trigonal Nb$_{4}$RuRhAl$_{6}$ (space group P$\bar{3}$m1) was studied in PET-MAD-S 1.6 (machine-learned potential), where its v$_{t}$ (polycrystal) equals 3.790 km s⁻¹ and its Θ$_{D}$ (elastic) equals 504.7 K.
Within PET-MAD-S 1.6 (machine-learned potential), orthorhombic Hf$_{3}$Rh$_{6}$Zn$_{2}$Ga (space group Immm) is found to have a v$_{t}$ (polycrystal) of 2.407 km s⁻¹ and a Θ$_{D}$ (elastic) of 325.9 K.
Within DFT-PBEsol, tetragonal HfFe$_{2}$Pd$_{9}$ (space group P4/mmm) is found to have a v$_{t}$ (polycrystal) of 2.612 km s⁻¹ and a Θ$_{D}$ (elastic) of 356.7 K.
tetragonal CuAuIn$_{4}$ (space group P4/mmm) was studied in PET-OMAD-S (machine-learned potential), where its v$_{t}$ (polycrystal) equals 1.537 km s⁻¹ and its Θ$_{D}$ (elastic) equals 184.0 K.
orthorhombic Al$_{3}$Sb$_{2}$As (space group Cmcm) was studied in MACE-MPA-0 (machine-learned potential), where its v$_{t}$ (polycrystal) equals 1.981 km s⁻¹ and its Θ$_{D}$ (elastic) equals 237.5 K.
Within DFT-PBEsol, monoclinic Y$_{2}$Si$_{2}$Se$_{7}$ (space group C2/m) is found to have a v$_{t}$ (polycrystal) of 1.977 km s⁻¹ and a Θ$_{D}$ (elastic) of 218.6 K.
orthorhombic Sb$_{2}$S$_{5}$ (space group Fdd2) was studied in DFT-PBEsol, where its v$_{t}$ (polycrystal) equals 1.022 km s⁻¹ and its Θ$_{D}$ (elastic) equals 103.0 K.
Within DFT-PBEsol, orthorhombic Ca$_{6}$Cu$_{2}$AuBi$_{3}$ (space group Immm) is found to have a v$_{t}$ (polycrystal) of 2.016 km s⁻¹ and a Θ$_{D}$ (elastic) of 225.6 K.
ordered Rb0.5K1.5ZnSe2 (space group Cm) was studied in MACE-MPA-0+D3(BJ) (machine-learned potential), where its v$_{t}$ (polycrystal) equals 1.543 km s⁻¹ and its Θ$_{D}$ (elastic) equals 167.5 K.
Within DFT-PBEsol, ZrSn3O8 (space group Immm) is found to have a v$_{t}$ (polycrystal) of 3.711 km s⁻¹ and a Θ$_{D}$ (elastic) of 533.4 K.
Within DFT (r2SCAN), tetragonal Cd$_{2}$SnSiAs$_{4}$ (space group I$\bar{4}$) is found to have a v$_{t}$ (polycrystal) of 2.355 km s⁻¹ and a Θ$_{D}$ (elastic) of 263.7 K.
hexagonal MgS (space group P6$_{3}$mc) (relaxed from P63mc) was studied in DFT (r2SCAN), where its v$_{t}$ (polycrystal) equals 3.211 km s⁻¹ and its Θ$_{D}$ (elastic) equals 379.9 K.
monoclinic Pd$_{2}$Cu$_{4}$Ag (space group Cm) was studied in PET-OMat-S (machine-learned potential), where its v$_{t}$ (polycrystal) equals 1.992 km s⁻¹ and its Θ$_{D}$ (elastic) equals 279.3 K.
Within PET-MAD-S 1.6 (machine-learned potential), orthorhombic Nb$_{4}$W$_{2}$Si$_{3}$Ge (space group Immm) is found to have a v$_{t}$ (polycrystal) of 3.362 km s⁻¹ and a Θ$_{D}$ (elastic) of 447.3 K.
Ba4SrAu2S7O (space group Cm) was studied in MACE-MPA-0 (machine-learned potential), where its v$_{t}$ (polycrystal) equals 1.730 km s⁻¹ and its Θ$_{D}$ (elastic) equals 192.0 K.
rhombohedral GaAlPSb (space group R3m) was studied in DFT (LDA), where its v$_{t}$ (polycrystal) equals 3.048 km s⁻¹ and its Θ$_{D}$ (elastic) equals 350.7 K.
Within PET-MAD-S 1.6 (machine-learned potential), monoclinic Fr$_{2}$Rb$_{2}$Cu$_{3}$AgTe$_{4}$ (space group Cm) is found to have a v$_{t}$ (polycrystal) of 1.639 km s⁻¹ and a Θ$_{D}$ (elastic) of 167.6 K.
monoclinic Zr$_{2}$WCrMo$_{2}$ (space group C2/m) was studied in PET-OMat-S (machine-learned potential), where its v$_{t}$ (polycrystal) equals 2.528 km s⁻¹ and its Θ$_{D}$ (elastic) equals 325.0 K.
Within PET-OMAD-S (machine-learned potential), tetragonal Rb$_{2}$TiBrCl$_{5}$ (space group I4mm) is found to have a v$_{t}$ (polycrystal) of 1.520 km s⁻¹ and a Θ$_{D}$ (elastic) of 165.9 K.
Within PET-OMAD-S (machine-learned potential), Be4SO3 (space group Cm) is found to have a v$_{t}$ (polycrystal) of 6.108 km s⁻¹ and a Θ$_{D}$ (elastic) of 983.0 K.
Within SevenNet-l3i5 (machine-learned potential), monoclinic Rb$_{4}$PdPtSe$_{4}$ (space group C2/m) is found to have a v$_{t}$ (polycrystal) of 1.450 km s⁻¹ and a Θ$_{D}$ (elastic) of 154.3 K.
Within DFT (LDA), aluminum indium tungsten oxide (AlInWO6) (space group P312) is found to have a v$_{t}$ (polycrystal) of 4.218 km s⁻¹, a Θ$_{D}$ (elastic) of 641.6 K and a harmonic mean of the directional hole effective masses of 0.906 m0.
hexagonal HfPdSi (space group P$\bar{6}$2m) was studied in DFT (r2SCAN), where its v$_{t}$ (polycrystal) equals 2.796 km s⁻¹ and its Θ$_{D}$ (elastic) equals 368.4 K.
Within DFT (r2SCAN), tetragonal NiAgIr$_{6}$ (space group P4/mmm) (using the PtAgIr$_{6}$ cell parameters) is found to have a v$_{t}$ (polycrystal) of 2.494 km s⁻¹ and a Θ$_{D}$ (elastic) of 339.0 K.
In the lab, V (Im-3m) shows a Debye temperature of 399 K (0 K, from elastic constants). In the lab, V (bcc, Im-3m) shows a transverse speed of sound of 2805 m/s (polycrystal). cubic V (space group Pm$\bar{3}$n) was studied in DFT-PBEsol, where its v$_{t}$ (polycrystal) equals 2.348 km s⁻¹ and its Θ$_{D}$ (elastic) equals 335.4 K.
Within DFT-PBEsol, LuAl2GaN4 (space group Pmm2) is found to have a v$_{t}$ (polycrystal) of 3.411 km s⁻¹ and a Θ$_{D}$ (elastic) of 496.3 K.